DFT results

According to r²SCAN+rVV10, 4H-lead(II) iodide (at 300 K) has a cubic forces at classical thermal displacements percent of harmonic of 27, a four phonon percent of heat carrying phonons scattering of 21 and a tunnelling percent of conductivity of 8.
At the r²SCAN+rVV10 level, CsTmS2 [R-3m] (at 300 K) shows a cubic forces at classical thermal displacements percent of harmonic of 20, a four phonon percent of heat carrying phonons scattering of 14 and a tunnelling percent of conductivity of 1.
According to DFT (r2SCAN), Zn3Ta2O8 [C2/c] (at 600 K) has a cubic forces at classical thermal displacements percent of harmonic of 24, a four phonon percent of heat carrying phonons scattering of 14 and a tunnelling percent of conductivity of 21.
According to r²SCAN+U, Y2V2O7 [P-1] (at 300 K) has a cubic forces at classical thermal displacements percent of harmonic of 16, a four phonon percent of heat carrying phonons scattering of 6 and a tunnelling percent of conductivity of 6.
At the DFT (r2SCAN) level, La2H4S [R-3m] (at 300 K) shows a cubic forces at classical thermal displacements percent of harmonic of 17, a four phonon percent of heat carrying phonons scattering of 4 and a tunnelling percent of conductivity of 1.
According to r²SCAN+U, CoPt3O6 [Cmmm] (at 600 K) has a cubic forces at classical thermal displacements percent of harmonic of 16, a four phonon percent of heat carrying phonons scattering of 13 and a tunnelling percent of conductivity of 2.
According to DFT (r2SCAN), Sr2Fe3O3Se2 [Pbam] (at 600 K) has a cubic forces at classical thermal displacements percent of harmonic of 28, a four phonon percent of heat carrying phonons scattering of 24 and a tunnelling percent of conductivity of 33.
According to r²SCAN+rVV10, CaLa2Se4 [P2/m] (at 600 K) has a cubic forces at classical thermal displacements percent of harmonic of 27, a four phonon percent of heat carrying phonons scattering of 11 and a tunnelling percent of conductivity of 10.
At the r²SCAN+rVV10 level, ordered MoSe0.5S1.5 [P3m1] (at 300 K) shows a cubic forces at classical thermal displacements percent of harmonic of 12, a four phonon percent of heat carrying phonons scattering of 2 and a tunnelling percent of conductivity of 0.00.
At the DFT (r2SCAN) level, Li2EuSiO4 [P3121] (at 300 K) shows a cubic forces at classical thermal displacements percent of harmonic of 17, a four phonon percent of heat carrying phonons scattering of 4 and a tunnelling percent of conductivity of 12.
At the r²SCAN+rVV10 level, Mn2SnS6 [C2/m] (at 300 K) shows a cubic forces at classical thermal displacements percent of harmonic of 17, a four phonon percent of heat carrying phonons scattering of 4 and a tunnelling percent of conductivity of 1.
According to DFT (r2SCAN), cesium indium pyrophosphate (CsInP2O7) [P21/c] (at 300 K) has a cubic forces at classical thermal displacements percent of harmonic of 13.
According to r²SCAN+rVV10, La2ZnS4 [Pnma] (at 300 K) has a cubic forces at classical thermal displacements percent of harmonic of 21, a four phonon percent of heat carrying phonons scattering of 10 and a tunnelling percent of conductivity of 9.
At the DFT (r2SCAN) level, Ba2LaSbO6 [C2/m] (at 300 K) shows a cubic forces at classical thermal displacements percent of harmonic of 15, a four phonon percent of heat carrying phonons scattering of 21 and a tunnelling percent of conductivity of 24.
At the DFT (r2SCAN) level, disodium hydrogen phosphite (Na2HPO3) [P21/c] (at 300 K) shows a cubic forces at classical thermal displacements percent of harmonic of 16.
According to DFT (r2SCAN), EuZnAsF [P4/nmm] (at 300 K) has a cubic forces at classical thermal displacements percent of harmonic of 22, a four phonon percent of heat carrying phonons scattering of 9 and a tunnelling percent of conductivity of 3.
According to r²SCAN+U, layered lithium chromium oxide [R-3m] (at 600 K) has a cubic forces at classical thermal displacements percent of harmonic of 21, a four phonon percent of heat carrying phonons scattering of 30 and a tunnelling percent of conductivity of 7.
At the DFT (r2SCAN) level, Ce2(CN2)NCl [Cmmm] (at 600 K) shows a cubic forces at classical thermal displacements percent of harmonic of 23.
At the r²SCAN+rVV10 level, Ag2HgSnTe3S [Cm] (at 300 K) shows a cubic forces at classical thermal displacements percent of harmonic of 26, a four phonon percent of heat carrying phonons scattering of 38 and a tunnelling percent of conductivity of 24.
At the DFT (r2SCAN) level, LaGeBO5 [P31] (at 300 K) shows a cubic forces at classical thermal displacements percent of harmonic of 14, a four phonon percent of heat carrying phonons scattering of 9 and a tunnelling percent of conductivity of 14.
At the DFT (r2SCAN) level, FeSi-type PtAl (at 300 K) shows a cubic forces at classical thermal displacements percent of harmonic of 17, a four phonon percent of heat carrying phonons scattering of 14 and a tunnelling percent of conductivity of 1.
According to DFT (r2SCAN), Pr3WO6Cl3 [P63/m] (at 600 K) has a cubic forces at classical thermal displacements percent of harmonic of 20, a four phonon percent of heat carrying phonons scattering of 9 and a tunnelling percent of conductivity of 23.
According to DFT (r2SCAN), Cu6SnWSe8 [F-43m] (at 300 K) has a cubic forces at classical thermal displacements percent of harmonic of 21, a four phonon percent of heat carrying phonons scattering of 13 and a tunnelling percent of conductivity of 3.
At the r²SCAN+U level, Ba2Zn2Ga2Cr7Sn2O22 [P-3m1] (at 300 K) shows a cubic forces at classical thermal displacements percent of harmonic of 15, a four phonon percent of heat carrying phonons scattering of 5 and a tunnelling percent of conductivity of 7.